DFT results

According to PBEsol, with HSE06's band energies, Cd4BeTe5 [I-4] has a ρ_acoustic/ρ_total for holes, to the nearest 5% of 5 %, a hole transport lifetime τ_tr of 31 fs, a c-axis hole mobility (tetragonal, trigonal or hexagonal crystal) of 91 cm²/(V s), a hole mobility along the highest-mobility axis (full matrix elements) of 100 cm²/(V s), an abs(S) at n_h = 10¹⁸ cm⁻³ (same model) of 450 uV/K and a hole density-of-states effective mass (HSE06 bands) of 0.70 m₀.